Simulation summary

With r²SCAN-L, we obtain for hexagonal diamond (C) a unit cell volume of 22.81 Å³, a number of atoms in the cell of 4 and a volume per atom of 5.702 Å³.

With EAM (force field), we obtain for Fe in Fm-3m a unit cell volume of 48.96 Å³ and a number of atoms in the cell of 4.